{"compound": "nickel manganese titanium oxide NiMnTiO4", "space_group": "Imma", "method": "DFT-PBEsol", "unit-cell volume (28 atoms) [Å³]": 294.0, "volume per atom [Å³]": 10.50}
{"compound": "magnesium chromium carbide Mg2Cr5C3", "space_group": "I4/mmm", "method": "DFT (r2SCAN)", "unit-cell volume [Å³]": 231.4, "number of atoms in the cell": 20}
{"compound": "Ta2W2Mo intermetallic", "space_group": "I4mm", "method": "DFT (LDA)", "unit-cell volume (Z = 2) [Å³]": 159.6}
{"compound": "ScSiSe3", "space_group": "R-3", "method": "r²SCAN+rVV10", "unit-cell volume (hexagonal axes, 30 atoms) [Å³]": 729.3, "volume per atom [Å³]": 24.31}
{"compound": "CuMgGaTe3", "space_group": "C2221", "method": "r²SCAN+rVV10", "unit-cell volume (Z = 4) [Å³]": 694.8}
{"compound": "LiYSTe", "space_group": "P3m1", "method": "rSCAN", "unit-cell volume [Å³]": 106.6, "number of atoms in the cell": 4}
{"compound": "InGa3P3As", "space_group": "Amm2", "method": "DFT-PBE", "unit-cell volume (16 atoms) [Å³]": 366.8}
{"compound": "GaBN2", "space_group": "P-62m", "method": "r²SCAN+rVV10", "unit-cell volume [Å³]": 134.7, "number of atoms in the cell": 12}
{"compound": "Au6In3Pb intermetallic", "space_group": "P-3m1", "method": "DFT (r2SCAN)", "unit-cell volume [Å³]": 442.0, "number of atoms in the cell": 20}
{"compound": "molybdenum mononitride", "space_group": "P6_3mc", "method": "PET-OMAD-S (machine-learned potential)", "unit-cell volume (4 atoms) [Å³]": 46.10}
{"compound": "Cd3Hg3Se5Te", "space_group": "P3m1", "method": "N12", "unit-cell volume (12 atoms) [Å³]": 359.8}
{"compound": "zirconium nitride", "space_group": "P6_3/mmc", "method": "DFT-PBE", "unit-cell volume (4 atoms) [Å³]": 48.54, "volume per atom [Å³]": 12.14}
{"compound": "calcium carbide Ca2C", "space_group": "Fm-3m", "method": "DFT-PBEsol", "unit-cell volume [Å³]": 239.0, "number of atoms in the cell": 12}
{"compound": "SnHgSeTe", "space_group": "P6_3mc", "method": "r²SCAN+rVV10", "unit-cell volume (8 atoms) [Å³]": 263.2}
{"compound": "ScTaTi4 intermetallic", "space_group": "F-43m", "method": "PET-OMat-S (machine-learned potential)", "unit-cell volume [Å³]": 448.7, "number of formula units Z": 4, "volume per atom [Å³]": 18.69}
{"compound": "CsAsCl6", "space_group": "F-43m", "method": "SCAN", "unit-cell volume (Z = 4) [Å³]": 1065}